Calculated properties

r²SCAN run on PdPb3 [Pmmn] finished: volume of the conventional unit cell (Z = 2) = 215.3 Å³
r²SCAN run on Pt2CuIn [P4/mmm] finished: volume of the conventional unit cell (Z = 1) = 61.64 Å³
HSE run on Ruddlesden-Popper Sr3Fe2O6 [I4/mmm] (remark: not the ground state) finished: volume of the conventional unit cell = 305.8 Å³, number of atoms in the cell = 22
WC run on GeSnO4 [I41md] finished: volume of the conventional unit cell (24 atoms) = 267.8 Å³
GGA-PBEsol run on Zr2C [P-31m] finished: volume of the conventional unit cell = 148.7 Å³, number of atoms in the cell = 9
MACE-MPA-0 (machine-learned potential) run on SnSeTe [Pnma] finished: volume of the conventional unit cell = 416.3 Å³, number of formula units Z = 4
r2SCAN+U+rVV10 run on CrSn2O6 [P-31m] finished: volume of the conventional unit cell = 98.64 Å³, number of atoms in the cell = 9, volume per atom = 10.96 Å³
r2SCAN+rVV10 run on SrBPO5 [P3121] finished: volume of the conventional unit cell (24 atoms) = 274.8 Å³
SCAN+rVV10 run on HgGeF6 [R-3] finished: volume of the conventional unit cell (hexagonal axes) = 307.4 Å³, number of formula units Z = 3, volume per atom = 12.81 Å³
HSE run on ScNb3O6 [P6322] finished: volume of the conventional unit cell = 235.2 Å³, number of atoms in the cell = 20
MACE-MPA-0 (machine-learned potential) run on γ-SnF2 [P41212] finished: volume of the conventional unit cell (Z = 4) = 245.1 Å³
PET-OMAD-S (machine-learned potential) run on GaAlNP [Pmc21] finished: volume of the conventional unit cell (8 atoms) = 120.2 Å³
r²SCAN run on CaAuAs [P63/mmc] finished: volume of the conventional unit cell (6 atoms) = 134.2 Å³
DFT-LDA run on Cu3TaSe4 [P-43m] finished: volume of the conventional unit cell (Z = 1) = 164.4 Å³
HSE run on YMoB4 [Pbam] finished: volume of the conventional unit cell (24 atoms) = 251.0 Å³
GGA-PBEsol run on BaMg3O4 [Cmmm] finished: volume of the conventional unit cell (16 atoms) = 199.0 Å³
PET-MAD-S 1.6 (machine-learned potential) run on YAgSi [P-62m] finished: volume of the conventional unit cell (9 atoms) = 180.6 Å³
DFT-LDA run on cubic SrHfO3 [Pm-3m] finished: volume of the conventional unit cell (Z = 1) = 67.02 Å³, volume per atom = 13.40 Å³
r²SCAN run on Zr3Tl2C2 [R-3m] finished: volume of the conventional unit cell (hexagonal axes) = 376.3 Å³, number of atoms in the cell = 21, volume per atom = 17.92 Å³
GGA-PBE run on WMo3 [R-3m] finished: volume of the conventional unit cell (hexagonal axes, 12 atoms) = 190.9 Å³
DFT-LDA run on Ga3InP4 [R3m] finished: volume of the conventional unit cell (hexagonal axes) = 503.3 Å³, number of atoms in the cell = 24, volume per atom = 20.97 Å³
r²SCAN run on BeTe [F-43m] finished: volume of the conventional unit cell = 181.6 Å³, number of formula units Z = 4
DFT-LDA run on ZrTi2N [Cmmm] finished: volume of the conventional unit cell = 114.9 Å³, number of atoms in the cell = 8
DFT-LDA run on quartz (SiO2) [P3221] finished: volume of the conventional unit cell (9 atoms) = 103.3 Å³
r²SCAN run on HfNbN2 [C2] finished: volume of the conventional unit cell = 357.7 Å³, number of atoms in the cell = 32, volume per atom = 11.18 Å³
MACE-MPA-0 (machine-learned potential) run on HfRu2Si2 [I4/mmm] finished: volume of the conventional unit cell (10 atoms) = 157.1 Å³, volume per atom = 15.71 Å³
N12 run on GaAlP2 [R3m] finished: volume of the conventional unit cell (hexagonal axes, 12 atoms) = 237.5 Å³, volume per atom = 19.80 Å³
r²SCAN run on Ge9Si2C [P3m1] finished: volume of the conventional unit cell (Z = 1) = 246.3 Å³, volume per atom = 20.52 Å³
GGA-PBEsol run on Sc2Mn2CoAl [C2/m] finished: volume of the conventional unit cell (12 atoms) = 170.4 Å³
r2SCAN+rVV10 run on CsRbSn2Sb2 [P3m1] finished: volume of the conventional unit cell (6 atoms) = 236.6 Å³
GGA-PBEsol run on PtTlSe [C2/m] finished: volume of the conventional unit cell (Z = 4) = 293.1 Å³
GGA-PBEsol run on Zr4TaNb4V3N4 [I4mm] finished: volume of the conventional unit cell (32 atoms) = 452.6 Å³